Compound & Space group & Theory & Remark & Result \\
\hline
rhombohedral Cs$_4$BeBi$_2$ & R$\bar{3}$m & DFT (PBEsol) & - & hole mass (harmonic mean over directions) 1.109 m_e; shear modulus (Hill average) 4.46 GPa; Young's modulus (Hill average) 11.75 GPa; elastic constant C11 17.10 GPa; elastic constant C12 8.38 GPa \\
BaGaGe & P63/mmc & r2SCAN meta-GGA & has imaginary modes & most imaginary phonon frequency -16 cm-1; highest phonon frequency 237 cm-1 \\